Formula & Space group & System & Functional & Remark & Result \\
\hline
CaRhP & P213 & (001) surface, 6.1 Å film & DFT-r2SCAN & - & work function 3.55 eV \\
BiCuS2 & Pnma & interstitial S, in the growth that favours it most & r2SCAN+rVV10 with HSE06 band edges & - & formation energy with Fermi level in mid gap 2.02 eV \\
GaY$_{2}$ & I4/mcm, #140 & - & DFT-r2SCAN & - & calculated band gap 0.00 eV \\
CsFeF3 & C2/c & - & r2SCAN+U & without LO-TO splitting & highest zone-center phonon 473 cm-1 \\
Al$_{2}$MgSe$_{4}$ & I-42m, #121 & - & r2SCAN+D3(BJ) & - & lowest optical phonon at the zone centre (negative if imaginary) 93.60 cm⁻¹; mean electronic relative permittivity 5.022; long-wavelength refractive index (mean over directions) 2.241; birefringence (extraordinary less ordinary index) -0.074 \\
(100)-oriented ZnNi$_{2}$O$_{5}$ surface & C2/m, #12 & Zn termination above O & DFT-r2SCAN & - & moment within spheres of topmost atoms (Ni) 0.62 μB \\
RbAg2ReCl8 & P-1 & - & r2SCAN+rVV10 & - & nearest neighbours (Re–Cl) 2.33 Å; nearest neighbours (Ag–Cl) 2.50 Å; nearest neighbours (Rb–Cl) 3.25 Å \\
YPdScSe3 & Cmcm & - & r2SCAN shifted to the HSE06 gap & - & refractive index at long wavelengths 3.41; electronic permittivity 11.7; refractive index at 589 nm 4.37; birefringence at long wavelengths 0.093; birefringence at 589 nm 0.657; onset of direct absorption at 1 per μm 0.99 eV \\
Ca2Ni4ZnSb3 & P-4m2 & - & DFT-r2SCAN & - & interband ε2 (3 eV) 6.1; interband ε2 (5 eV) 7.0 \\
L12 Al$_{3}$Sc & - & neutral Al vacancy, 32-atom simulation cell, Sc-rich chemical potentials & PET-OMat-S (machine-learned potential) & - & formation energy 0.85 eV \\
Cu7Ag & P4/mmm & - & DFT-r2SCAN & - & mean Bader basin volume (Cu) 11.7 Å³; mean Bader basin volume (Ag) 15.3 Å³ \\
MgCa$_{3}$Si$_{2}$O$_{8}$ & C2/c, #15 & - & DFT-r2SCAN & - & mean Bader basin volume (Ca) 11.9 Å³; mean Bader basin volume (Mg) 4.5 Å³; mean Bader basin volume (Si) 2.7 Å³; mean Bader basin volume (O) 14.8 Å³ \\